r2SCAN meta-GGA predicts that Y$_{2}$ZrPd$_{9}$ [P4/mmm] has a plasma frequency ω$_{p}$ of 4.11 eV, a square root of the mean-square Fermi velocity of 6.72 ×10⁵ m/s, a ρ$_{0λ}$ product of 20.9 ×10⁻¹⁶ Ω m², a minimum plasma energy ħω_p of 4.06 eV, a largest principal plasma frequency of 4.21 eV and a product of bulk resistivity and mean free path (ρ$_{0λ}$) along the optimal axis of 20.3 ×10⁻¹⁶ Ω m².
r2SCAN meta-GGA predicts that Ca$_{2}$Rh$_{3}$Si [R$\bar{3}$m] has a plasma frequency ω$_{p}$ of 4.33 eV, a square root of the mean-square Fermi velocity of 5.42 ×10⁵ m/s, a ρ$_{0λ}$ product of 15.0 ×10⁻¹⁶ Ω m², a minimum plasma energy ħω_p of 3.82 eV, a largest principal plasma frequency of 5.22 eV and a product of bulk resistivity and mean free path (ρ$_{0λ}$) along the optimal axis of 10.9 ×10⁻¹⁶ Ω m².
r2SCAN meta-GGA gives V$_{4}$Ni$_{2}$Rh$_{3}$ [C2/m] a plasma frequency ω$_{p}$ of 2.88 eV, a square root of the mean-square Fermi velocity of 2.11 ×10⁵ m/s, a ρ$_{0λ}$ product of 14.0 ×10⁻¹⁶ Ω m², a minimum plasma energy ħω_p of 2.23 eV, a largest principal plasma frequency of 3.54 eV and a product of bulk resistivity and mean free path (ρ$_{0λ}$) along the optimal axis of 9.12 ×10⁻¹⁶ Ω m².
r2SCAN meta-GGA gives La5Zn [C2/m] a plasma frequency ω$_{p}$ of 2.68 eV, a square root of the mean-square Fermi velocity of 2.82 ×10⁵ m/s, a ρ$_{0λ}$ product of 20.7 ×10⁻¹⁶ Ω m², a minimum plasma energy ħω_p of 2.41 eV, a largest principal plasma frequency of 2.89 eV and a product of bulk resistivity and mean free path (ρ$_{0λ}$) along the optimal axis of 18.3 ×10⁻¹⁶ Ω m².
r2SCAN meta-GGA gives Ta$_{4}$Nb$_{3}$Au [Pmmm] a plasma frequency ω$_{p}$ of 5.10 eV, a square root of the mean-square Fermi velocity of 4.64 ×10⁵ m/s, a ρ$_{0λ}$ product of 9.29 ×10⁻¹⁶ Ω m², a minimum plasma energy ħω_p of 4.30 eV, a largest principal plasma frequency of 5.86 eV and a product of bulk resistivity and mean free path (ρ$_{0λ}$) along the optimal axis of 7.10 ×10⁻¹⁶ Ω m².
r2SCAN meta-GGA predicts that Ni$_{9}$PdSb$_{2}$ [P4/mmm] has a plasma frequency ω$_{p}$ of 2.73 eV, a square root of the mean-square Fermi velocity of 2.16 ×10⁵ m/s, a ρ$_{0λ}$ product of 17.1 ×10⁻¹⁶ Ω m², a minimum plasma energy ħω_p of 2.37 eV, a largest principal plasma frequency of 2.89 eV and a product of bulk resistivity and mean free path (ρ$_{0λ}$) along the optimal axis of 15.0 ×10⁻¹⁶ Ω m².
r2SCAN meta-GGA predicts that ScNi$_{3}$ [R$\bar{3}$m] has a plasma frequency ω$_{p}$ of 2.88 eV, a square root of the mean-square Fermi velocity of 2.25 ×10⁵ m/s, a ρ$_{0λ}$ product of 15.6 ×10⁻¹⁶ Ω m², a minimum plasma energy ħω_p of 2.38 eV, a largest principal plasma frequency of 3.10 eV and a product of bulk resistivity and mean free path (ρ$_{0λ}$) along the optimal axis of 14.0 ×10⁻¹⁶ Ω m².
r2SCAN meta-GGA gives V$_{8}$MoRu$_{2}$ [C2/m] a plasma frequency ω$_{p}$ of 4.75 eV, a square root of the mean-square Fermi velocity of 4.44 ×10⁵ m/s, a ρ$_{0λ}$ product of 10.7 ×10⁻¹⁶ Ω m², a minimum plasma energy ħω_p of 4.49 eV, a largest principal plasma frequency of 5.01 eV and a product of bulk resistivity and mean free path (ρ$_{0λ}$) along the optimal axis of 9.99 ×10⁻¹⁶ Ω m².